First-principles data

Formula  Symmetry  Method  Remark  Result
diamond-cubic Ge  -  GGA-PBE  -  cell volume (8 atoms) 190.8 Å³
CsGaO₃Rb₂  C2/m  r²SCAN  -  unit cell volume 592.5 Å³; number of formula units Z 4
CaO₄Sc₂  Pnma  r²SCAN  -  unit cell volume (28 atoms) 328.4 Å³
Ba₂HgO₃  R3̄m  r2SCAN+rVV10  -  volume of the unit cell (hexagonal axes, 18 atoms) 401.8 Å³; volume per atom 22.32 Å³
Ag₂Cu₂Ni₃  C2/m  HSE  doubtful: it relaxed to a cell whose proportions differ from the given one's by over 8%  unit cell volume (Z = 2) 192.7 Å³
Ni₄Si₄Y₃  Immm  MACE-MPA-0 (machine-learned potential)  -  cell volume V (Z = 2) 356.8 Å³
Mg₄Zr  C2/m  r²SCAN  -  unit cell volume (20 atoms) 447.8 Å³
Cd₃S₄Sr  P4/mmm  r2SCAN+D3(BJ)  -  unit cell volume 174.5 Å³; number of atoms in the cell 8
Cl₈NpPbTl₂  P2/m  r2SCAN+rVV10  -  unit cell volume (12 atoms) 376.7 Å³
BaCa₂S₃  P3̄m1  PET-OMat-S (machine-learned potential)  -  unit cell volume (6 atoms) 159.3 Å³
Al₆As₃NP₂  P31m  GFN1-xTB (tight binding)  -  unit cell volume 235.3 Å³; number of atoms in the cell 12; volume per atom 19.61 Å³
La2Zr3Si4  P21/c  r²SCAN  -  conventional cell volume 391.7 Å³; number of atoms in the cell 18